Computed values

| Formula | Symmetry | Method | Result |
|---|---|---|---|
| Li2AgRhF8 | Cmmm, No. 65 | r2SCAN meta-GGA | formation energy -2.1 eV per atom |
| NbMnP | Pnma, No. 62 | r2SCAN meta-GGA | resistivity times mean free path along worst axis 20.4 ×10⁻¹⁶ Ω m² |